Li3BN2 in P42/mnm by optB86b-vdW -> magnetic moment 0.00 μB/formula unit
NiPtCl6 in R3 by r²SCAN+rVV10 (remark: the magnetic order is undecided) -> magnetic moment 2.0 μB/formula unit
hexagonal Hf2V3Zn in P63/mmc by r²SCAN -> magnetic moment 0.51 μB/formula unit
orthorhombic Cr2WCo5 in Cmmm by PBEsol+SOC (remark: doubtful; another spin order may be lower) -> magnetic moment 0.94 μB/formula unit